Calculated properties

According to DFT (r2SCAN), Y₄C₇ [P2₁/c] has a net moment of 0.00 μB per atom.